DFT results

## PdAu2F8 (space group C2/m)
r²SCAN+rVV10 shifted to the HSE06 gap results
onset of direct absorption at 10 per μm: 1.56 eV
efficiency of an ideal solar cell 0.5 μm thick by direct absorption: 27.9 %

## NH3 (space group P2_13)
r²SCAN+rVV10 shifted to the HSE06 gap results
onset of direct absorption at 10 per μm: 7.20 eV
direct absorption at 589 nm: 0.00 per μm
efficiency of an ideal solar cell 0.5 μm thick by direct absorption: 0.0 %

## PbZrF6 (space group Fm-3m)
r²SCAN shifted to the HSE06 gap with spin–orbit coupling results
onset of direct absorption at 10 per μm: 6.47 eV
direct absorption at 589 nm: 0.00 per μm
efficiency of an ideal solar cell 0.5 μm thick by direct absorption: 0.0 %

## Rb2PoCl6 (space group Fm-3m)
r²SCAN+rVV10 shifted to the HSE06 gap results
onset of direct absorption at 10 per μm: 4.29 eV
direct absorption at 589 nm: 0.00 per μm
efficiency of an ideal solar cell 0.5 μm thick by direct absorption: 0.0 %

## LiScIn2Cl6 (space group Fm-3m)
r²SCAN+rVV10 shifted to the HSE06 gap results
onset of direct absorption at 10 per μm: 4.64 eV
direct absorption at 589 nm: 0.00 per μm
efficiency of an ideal solar cell 0.5 μm thick by direct absorption: 0.0 %

## Fr2TlFeF6 (space group Fm-3m)
r²SCAN+U shifted to the HSE06 gap results
onset of direct absorption at 10 per μm: 5.08 eV
direct absorption at 589 nm: 0.00 per μm
efficiency of an ideal solar cell 0.5 μm thick by direct absorption: 0.0 %

## cubic Rb2KGaF6
r²SCAN shifted to the HSE06 gap results
onset of direct absorption at 10 per μm: 9.32 eV
direct absorption at 589 nm: 0.00 per μm
efficiency of an ideal solar cell 0.5 μm thick by direct absorption: 0.0 %

## K4Mg3VF12 (space group Im-3m)
r²SCAN+U shifted to the HSE06 gap results
onset of direct absorption at 10 per μm: 9.53 eV
direct absorption at 589 nm: 0.00 per μm
efficiency of an ideal solar cell 0.5 μm thick by direct absorption: 0.0 %

## NaBa4U3O12 (space group Im-3m)
r²SCAN+U shifted to the HSE06 gap results
onset of direct absorption at 10 per μm: 5.82 eV
direct absorption at 589 nm: 0.00 per μm
efficiency of an ideal solar cell 0.5 μm thick by direct absorption: 0.0 %

## elpasolite Cs2NaBiF6 (space group Fm-3m)
r²SCAN shifted to the HSE06 gap results
onset of direct absorption at 10 per μm: 6.69 eV
direct absorption at 589 nm: 0.00 per μm
efficiency of an ideal solar cell 0.5 μm thick by direct absorption: 0.0 %

## Mg3CdS4 (space group P-43m)
r²SCAN shifted to the HSE06 gap results
onset of direct absorption at 10 per μm: 4.67 eV
direct absorption at 589 nm: 0.00 per μm
efficiency of an ideal solar cell 0.5 μm thick by direct absorption: 0.3 %

## Au2SCl2 (space group P-1)
r²SCAN+rVV10 shifted to the HSE06 gap results
onset of direct absorption at 10 per μm: 1.32 eV
efficiency of an ideal solar cell 0.5 μm thick by direct absorption: 8.1 %